First-principles data

## Li4SSe in P4/mmm, (101) surface, 16.7 Å film
vdW-DF2 results
computed E_gap: 2.99 eV

## Ag2CdSiSeS3 in Cm
r2SCAN results
mass density: 4.79 g/cm³
energy above the convex hull of competing phases: 25 meV atom⁻¹
atomisation energy per atom: 3.39 eV/atom

## ZrRuAs in P-62m, neutral As vacancy defect, 1a site (0, 0, 0), As-rich conditions
r2SCAN results
E_form: 1.90 eV

## C12H8Br2MnN4 in Pnnm
r2SCAN+rVV10 results
spacing between the uppermost valence band and the next one of like spin: 0.00 eV